{"compound": "V2W3O14 (vanadium tungsten oxide)", "space_group": "P2/c", "method": "r2SCAN+U", "κph,a (300 K, r2SCAN+U BTE) [W m-1 K-1]": 3.91, "lattice contribution to the thermal conductivity along b at 300 K (Peierls–Boltzmann equation, r2SCAN with a Hubbard U correction) [W m-1 K-1]": 3.90, "κL along c at 300 K (r2SCAN+U, phonon BTE) [W m-1 K-1]": 2.93, "r2SCAN+U Boltzmann-transport lattice thermal conductivity κl along the highest-κ direction at 300 K [W m-1 K-1]": 4.05, "MFP above which phonons contribute half of κL at 300 K from the Boltzmann transport equation with r²SCAN+U [nm]": 12.3, "average κL at 300 K without isotope scattering (r2SCAN+U, phonon BTE) [W m-1 K-1]": 3.46}